DFT results

r2SCAN+rVV10 with HSE06 band edges predicts that the Co(0001)/single-layer antimonene junction (remark: this method failed a lab check: a barrier's change between two contacts, against spectra) has an electron barrier of 0.778 eV and a hole barrier of 0.692 eV.
HSE06 hybrid DFT predicts that triclinic Mn3Cr3V2O16 (P1) has a sizes of the largest moments within atomic spheres (Mn) of 2.72 μB, a sizes of the largest moments within atomic spheres (Cr) of 2.37 μB, a sizes of the largest moments within atomic spheres (V) of 0.15 μB and a sizes of the largest moments within atomic spheres (O) of 0.13 μB.
HSE06 hybrid DFT predicts that orthorhombic Tl2CdBr3Cl (Immm) has a calculated least direct gap of 3.45 eV, a calculated band gap with spin-orbit coupling of 3.07 eV and a calculated least direct gap with spin-orbit coupling of 3.36 eV.
r2SCAN meta-GGA predicts that tetragonal MnPtPd2 (P4/mmm) has a density of states within about 0.2 eV of the Fermi level of 0.822 states/eV per atom, a spin polarisation near the Fermi level of -18.09 %, a shear modulus (Hill average) of 71.44 GPa, a Young's modulus (Hill average) of 189.4 GPa, an elastic constant C11 of 239.9 GPa and an elastic constant C12 of 147.9 GPa.
r2SCAN meta-GGA predicts that hexagonal ScRhGe (P-62m) has a volume of 16 Å³/atom.
DFT-LDA gives orthorhombic AsNO (I212121) (keeping the PNO lattice) a transverse speed of sound in a polycrystal of 1.992 km/s and an elastic Debye temperature of 291.8 K.
r2SCAN meta-GGA predicts that Sr5NiPd2Zn2 (Cmcm) has a net moment of 0.0 μB/atom.
r2SCAN meta-GGA gives cubic TaMo2Cr (F-43m) a volume of 15 Å³/atom.
r2SCAN+U gives triclinic Cr7(PO4)6 (P-1) an elastic constant (C24) of -4.2 GPa, an elastic constant (C25) of 0.9 GPa, an elastic constant (C26) of -16.2 GPa, an elastic constant (C34) of -10.4 GPa, an elastic constant (C35) of -11.3 GPa and an elastic constant (C36) of 4.8 GPa.
r2SCANh predicts that trigonal LiCaFeN2 (P3m1) has a net moment of 0.0 μB/atom.
r2SCAN meta-GGA predicts that orthorhombic Ni6Zn5Sn (Cmmm) has a states at the Fermi level per eV per atom of its element (Ni 3d) of 0.47, a states at the Fermi level per eV per atom of its element (Zn 3d) of 0.009, a states at the Fermi level per eV per atom of its element (Sn 5s) of 0.045 and a states at the Fermi level per eV per atom of its element (Sn 5p) of 0.43.
r2SCAN meta-GGA predicts that orthorhombic BaGa2B2O7 (Cmcm) has a percent change of axes for 1 percent of volume (a) of 0.35, a percent change of axes for 1 percent of volume (b) of 0.15 and a percent change of axes for 1 percent of volume (c) of 0.50.